inverse spinel nickel ferrite (space group Imma); optB88-vdW; spin magnetic moment of Ni: 1.36 μ_B; spin magnetic moment of Fe: 3.50 μ_B; vs observed: NiFe2O4 (Fd-3m): ordered moment 2.22 μB (for Ni, octahedral site, neutron diffraction), ordered moment 4.73 μB (for Fe, octahedral site, neutron diffraction)